Simulation summary

PBE run on D022 Pd3V (I4/mmm, no. 139) finished: net moment = 0.00 μB per formula unit
HSE06 run on famatinite-type Cu3SbSe4 finished: net moment = 0.00 μB per formula unit